DFT results

DFT (r2SCAN) predicts that AuCuMnZn (space group F-43m) has a number of 3d electrons per manganese atom in filled states of 5.6, an EF-referenced center of mass of the occupied Mn 3d partial DOS of -3.28 eV, a number of 3d electrons per copper atom in filled states of 9.8, an EF-referenced center of mass of the occupied Cu 3d partial DOS of -2.92 eV, a number of 5d electrons per gold atom in filled states of 9.7 and an EF-referenced center of mass of the occupied Au 5d partial DOS of -5.30 eV.
DFT (PBEsol) gives KNa4I5 (space group Immm) a shear sound speed (polycrystalline) of 1.502 km/s and a θD^el of 152.4 K.
r2SCAN+SOC predicts that the (010) surface of VRh5 (space group Cmmm) (22.5 Å film) (remark: doubtful: it includes the strain energy of another functional's geometry) has a surface energy γ of 2.33 J/m2.
r2SCAN+U gives KNiO8S2 (space group P-3) a valence-band hole effective mass within the ab plane of 3.9 m₀ and a c-axis hole effective mass of 6.0 m₀.
r2SCAN with spin–orbit coupling gives C20H14ClNO4 (space group P-1) a valence-band spin splitting Δv of 0.00 meV, an α (VB spin splitting) of 0.00 eV Å, a spin splitting of the conduction band of 0.00 meV and a conduction-band spin-splitting constant α of 0.00 eV Å.
r2SCAN+SOC predicts that CIn2Sn (space group P6_3/mmc) has a density of states within about 0.2 eV of the Fermi energy of 0.224 states/eV per atom.
DFT (r2SCAN) gives Ir2RuV3 (space group P4/mmm) a real permittivity ε′ at 633 nm of 7.7 and an Im(ε) at 633 nm of 39.
DFT (r2SCAN) predicts that Mn3NiPt4 (space group I4/mmm) has a calculated band gap of 0.00 eV.
r2SCAN shifted to the HSE06 gap predicts that O12Rb2RuTe3 (space group R-3m) has a RI (long-wavelength limit) of 2.06, an ε∞ of 4.26, a n at 589 nm of 2.21, a double refraction at long wavelengths of 0.190, a Δn at 589 nm of 0.326 and an optical absorption edge at 1 μm⁻¹ (direct transitions only) of 2.30 eV.
r2SCAN+rVV10 predicts that AgCsPRb (space group Ama2) has a mean Bader atomic volume of cesium of 36.1 Å^3, a mean Bader atomic volume of rubidium of 29.1 Å^3, a mean Bader atomic volume of silver of 28.5 Å^3 and a mean Bader atomic volume of phosphorus of 35.4 Å^3.
DFT (r2SCAN) predicts that a neutral P vacancy defect in Ag3PSe4 (space group P-43n) (32-atom supercell) (remark: doubtful: the cell's symmetry or starting geometry may have kept it from a lower structure) has an avg. 1NN radial relaxation around the defect (+ outward, − inward) of -0.101 angstrom and a largest host-atom relaxation distance of 0.257 angstrom.
DFT (r2SCAN) gives CoGe4 (space group I4/mmm) a number of 3d electrons per cobalt atom in filled states of 8.0, an EF-referenced center of mass of the occupied Co 3d partial DOS of -2.20 eV, a number of 4s electrons per germanium atom in filled states of 1.4, an EF-referenced center of mass of the occupied Ge 4s partial DOS of -8.86 eV, a number of 4p electrons per germanium atom in filled states of 2.6 and an EF-referenced center of mass of the occupied Ge 4p partial DOS of -4.25 eV.